r²SCAN+rVV10 predicts that monoclinic silver chromium thiophosphate [P2/c, no. 13] has a net spin moment of 0.0 μ_B/atom.